First-principles data

According to r²SCAN, layered perovskite Ti₃La₂Na₂O₁₀ has a formation enthalpy of -3.29 eV atom⁻¹.

At the r²SCAN level, BaOTe (space group P4/nmm, tetragonal) (treated as non-magnetic) shows a calculated band gap of 0.32 eV.

According to r²SCAN, spinel In₂CdO₄ (space group Fd3̄m, cubic) has a density of states effective mass for electrons of 0.20 m₀, a conduction band effective density of states N_c at 300 K of 2.3e+18 cm⁻³, a gap to the next-higher conduction band of 4.14 eV, an effective mass (holes) of 5.4 m₀, a hole DOS effective mass of 27 m₀ and a valence-band effective DOS at 300 K of 3.5e+21 cm⁻³.

According to r2SCAN+rVV10, VMoSe₂Te₂ (space group P3m1, trigonal) has a net magnetic moment μ of 0.17 μB/atom.

According to PBEsol, VNbTaN₃ (space group Amm2, orthorhombic) has an atomic volume of 9.9 Å^3/atom.

According to r2SCAN+U, NiBiSr₂O₆ (space group P2₁/c, monoclinic) has an absolute local spin moment on Ni including SOC of 1.12 Bohr magnetons and a total m_s (with SOC) of 1.00 μB per formula unit.

At the r2SCAN+rVV10 level, D8m W₅Si₃ (100) on SiO₂ (001) [I4̄2d] (remark: this method failed a lab check: work of separation) shows a work of separation of 1.00 J m-2.

At the r²SCAN level, Ir₅VHf₆ (space group Cmmm, orthorhombic) shows an electronic density of states at the Fermi level N(E_F) of 0.58 per eV per atom.

According to r2SCAN+rVV10, BaZrZnAs3 (space group P21/m) has an average Bader charge of Ba of 1.36 e, an average Bader charge of Zr of 1.77 e, an average Bader charge of Zn of 0.40 e and an average Bader charge of As of -1.18 e.

According to PBEsol, GaCuAu₄ (space group Cmmm, orthorhombic) has a minimum optical phonon frequency ω_min at the Γ point (imaginary modes negative) of 60.02 1/cm, a λ of 0.557 and a mean free path of electrons at 300 K of 8.512 nm.

At the r2SCAN+rVV10 level, non-crystalline Ge–Se–S (28 at.% Ge, 39 at.% Se and 33 at.% S) (remark: a learned potential made the glass; this method failed its lab check; its conductivities tend to be low) shows a κ_AF at 300 K of 0.142 W/m·K and a thermal diffusivity (300 K) of 0.112 mm²/s.

At the r²SCAN level, BiGaNi₂Zr₂ (space group I4̄2d, tetragonal) shows a shear modulus of elasticity of 74.4 GPa, an E of 187 GPa, a Poisson ratio (ν) of 0.25, a mass per unit volume of 8.61 g/cc, an incompressibility K of 127 GPa and a universal elastic anisotropy index of 0.04.